Computed values

P on Si's site next to P on Si's site in beta-Si3N4 in P63/m was studied in r²SCAN (remark: some electrons of P_Si–P_Si(-4) may be the host's own; P_Si–P_Si(-4) may not be converged), where its transition level above valence band (-2/-4) equals 4.75 eV.
N on Te's site in Zn2TeSe in I-42d was studied in HSE, where its transition level above valence band (0/-1) equals 0.06 eV and its transition level below conduction band (0/-1) equals 2.23 eV.
The H_i defect in BeCd3S4 in P-43m was studied in HSE, where its transition level above valence band (+1/-1) equals 2.21 eV and its transition level below conduction band (+1/-1) equals 0.55 eV.
Within DD-RSH-CAM, the V_O defect in O4SnTi in Cmmm (crystallographic position 4j, x/a = 0, y/b = 0.19, z/c = 0.5) (remark: further charges may be stable; By its imaginary polar vibration the perfect crystal would distort at 0 K, and these numbers are for the undistorted form) is found to have a transition level above valence band (+2/0) of 3.55 eV and a transition level below conduction band (+2/0) of 0.94 eV.
The H_i defect in Cd2SSe in P3m1 was studied in r2SCAN+rVV10 with HSE06 band edges (remark: further charges may be stable), where its transition level above valence band (+1/-1) equals 1.68 eV and its transition level below conduction band (+1/-1) equals 0.05 eV.
Within HSE, C on As's site in chalcopyrite BeSnAs2 in I-42d is found to have a transition level above valence band (0/-1) of 0.03 eV and a transition level below conduction band (0/-1) of 1.31 eV.
Ga vacancy in GaSe2 in P1 (site 1a at 0 0 0) was studied in HSE, where its transition level above valence band (-2/-3) equals 1.12 eV and its transition level below conduction band (-2/-3) equals 0.48 eV.
Within HSE, the F_i defect in AsFS in P21/m is found to have a transition level above valence band (+1/-1) of 1.16 eV and a transition level below conduction band (+1/-1) of 2.29 eV.
Within r2SCAN with HSE06 band edges, the N_O defect in Bi2ClErO4 in P4/mmm (remark: 4f levels left out) is found to have a transition level above valence band (+3/+2) of 0.82 eV, a transition level below conduction band (+3/+2) of 1.63 eV, a transition level above valence band (0/-1) of 1.42 eV and a transition level below conduction band (0/-1) of 1.03 eV.
Within r2SCAN+rVV10 with HSE06 band edges, the V_P defect in chalcopyrite cadmium tin phosphide is found to have a transition level above valence band (+1/0) of 0.52 eV, a transition level below conduction band (+1/0) of 0.68 eV, a transition level above valence band (0/-1) of 0.82 eV and a transition level below conduction band (0/-1) of 0.38 eV.
The Sn_Bi defect in BiO4Sc in Cmmm was studied in HSE (remark: further charges may be stable), where its transition level above valence band (0/-1) equals 0.73 eV and its transition level below conduction band (0/-1) equals 1.02 eV.
The V_Al defect in Al10O16Zn in R3m (3a position with (x, y, z) = (0, 0, 0.62)) was studied in HSE, where its transition level above valence band (-2/-3) equals 1.70 eV and its transition level below conduction band (-2/-3) equals 4.71 eV.
The Al_Zn defect in chalcopyrite zinc silicon phosphide in I-42d was studied in r2SCAN with HSE06 band edges, where its transition level above valence band (+1/0) equals 1.95 eV and its transition level below conduction band (+1/0) equals 0.04 eV. As measured, ZnSiP2 (I-42d) has a defect level below the conduction band of 0.041 eV (for Al, donor, conductivity and Hall effect).
Within r2SCAN+rVV10 with HSE06 band edges, the Br_S defect in MgPS2Se in C2/m is found to have a transition level above valence band (+1/0) of 1.62 eV, a transition level below conduction band (+1/0) of 1.83 eV, a transition level above valence band (0/-1) of 2.04 eV and a transition level below conduction band (0/-1) of 1.41 eV.
Within r2SCAN+rVV10 with HSE06 band edges, the Br_Se defect in cadmium selenide in P63mc (Wyckoff site 2b, x = 1/3, y = 2/3, z = 0.44) is found to have a transition level above valence band (+1/0) of 1.54 eV and a transition level below conduction band (+1/0) of 0.02 eV.
The F_Se defect in Ag2Ga2SSe3 in C2 (2a position with (x, y, z) = (0, 0.72, 0)) was studied in r2SCAN with HSE06 band edges, where its transition level above valence band (+1/-1) equals 1.34 eV and its transition level below conduction band (+1/-1) equals 0.30 eV.
V vacancy in scheelite-type YVO4 in I41/a was studied in r2SCAN with HSE06 band edges, where its transition level above valence band (0/-1) equals 2.48 eV, its transition level below conduction band (0/-1) equals 1.92 eV, its transition level above valence band (-1/-2) equals 2.49 eV, its transition level below conduction band (-1/-2) equals 1.91 eV, its transition level above valence band (-2/-5) equals 3.16 eV and its transition level below conduction band (-2/-5) equals 1.24 eV.
Within r2SCAN with HSE06 band edges, the Tb_Nd defect in Er3NdS6 in P21/m (remark: 4f levels left out) is found to have a transition level above valence band (+2/0) of 0.00 eV and a transition level below conduction band (+2/0) of 1.80 eV.
Within r2SCAN with HSE06 band edges, the F_Te defect in Nb3Sb2Te5 in I-43m (12d site (0.25, 0.5, 0)) (remark: further charges may be stable) is found to have a transition level above valence band (0/-1) of 1.02 eV and a transition level below conduction band (0/-1) of 0.23 eV.
The Sr_Hf defect in HZO in Pc (alloy with ordered site occupancy) was studied in HSE (remark: the host may rearrange around Sr_Hf(+2); the host may rearrange around Sr_Hf(+1)), where its transition level above valence band (+2/+1) equals 0.59 eV and its transition level below conduction band (+2/+1) equals 4.99 eV.
Within HSE, K on Ba's site in Ba3(AsO4)2 in R-3m (site 6c at 0 0 0.21) (remark: further charges may be stable) is found to have a transition level above valence band (+1/0) of 0.29 eV, a transition level below conduction band (+1/0) of 5.99 eV, a transition level above valence band (0/-1) of 0.82 eV and a transition level below conduction band (0/-1) of 5.46 eV.
Within r2SCAN with HSE06 band edges, the H_i defect in O12SeY6 in R-3 is found to have a transition level above valence band (+1/-1) of 2.48 eV and a transition level below conduction band (+1/-1) of 1.44 eV.
Within HSE, O vacancy in Ba2InGaO5 in Imma (site 8g at 0.25 0.01 0.25) (remark: further charges may be stable) is found to have a transition level above valence band (+2/+1) of 2.01 eV, a transition level below conduction band (+2/+1) of 0.90 eV, a transition level above valence band (+1/0) of 2.22 eV and a transition level below conduction band (+1/0) of 0.68 eV.
The Sb_i defect in SbScSe3 in P21/m was studied in r2SCAN+rVV10 with HSE06 band edges (remark: further charges may be stable), where its transition level above valence band (+3/+1) equals 0.18 eV, its transition level below conduction band (+3/+1) equals 0.95 eV, its transition level above valence band (+1/-1) equals 0.63 eV and its transition level below conduction band (+1/-1) equals 0.51 eV.
Within HSE, the V_O defect in NASICON-type O24P6SrZr4 (Wyck. 18f, x/a = 0.0, y/b = 0.18, z/c = 0.09) is found to have a transition level above valence band (+2/0) of 3.25 eV, a transition level below conduction band (+2/0) of 3.16 eV, a transition level above valence band (0/-1) of 5.66 eV and a transition level below conduction band (0/-1) of 0.76 eV.
Within HSE, Se vacancy in Ag2CdSiSe2S2 in C2 is found to have a transition level above valence band (+2/0) of 0.65 eV and a transition level below conduction band (+2/0) of 1.06 eV.
Within r2SCAN with HSE06 band edges, the As_S defect in sodium thioarsenite in P213 is found to have a transition level above valence band (0/-1) of 1.59 eV and a transition level below conduction band (0/-1) of 1.84 eV.
Within HSE, the Mg_Si–F_C complex in 4H-silicon carbide (remark: at or just beyond a band edge in HSE06) is found to have a transition level above valence band (+2/+1) of 0.00 eV and a transition level below conduction band (+2/+1) of 3.14 eV.
The N_Si defect in N10Si7Sr in Pc (2a position with (x, y, z) = (0.65, 0.38, 0.28)) was studied in HSE (remark: further charges may be stable), where its transition level above valence band (-2/-3) equals 3.66 eV and its transition level below conduction band (-2/-3) equals 1.66 eV.
C on As's site in ZnSnSbAs in Cc was studied in r2SCAN+rVV10 with HSE06 band edges, where its transition level above valence band (0/-1) equals 0.01 eV and its transition level below conduction band (0/-1) equals 0.50 eV.
The Pb_Bi defect in BiHO6Se2 in Cc was studied in DD-RSH-CAM (remark: further charges may be stable), where its transition level above valence band (+1/-1) equals 1.91 eV and its transition level below conduction band (+1/-1) equals 4.27 eV.
Within HSE, Ti on Ge's site in amorphous GeO2 (mean over sites) (remark: this method failed its lab check; a learned potential made the glass; often metastable) is found to have a transition level above valence band (0/-1) of 5.67 eV, a transition level below conduction band (0/-1) of -0.45 eV, a transition level above valence band (0/-2) of 5.41 eV and a transition level below conduction band (0/-2) of -0.18 eV.